Computed values

ZnFeRhO4 (space group Imma) was studied in the RPA on the spins' coupling (on r2SCAN+U's orbitals) (remark: too small to rank the orders), where its RPA energy difference ΔE = E(AFM) − E(FM) equals -2 meV per magnetic atom. KBiRe2O6 (space group Pmn21) was studied in the RPA on the spins' coupling (on r2SCAN+U's orbitals), where its RPA energy difference ΔE = E(AFM) − E(FM) equals -459 meV per magnetic atom.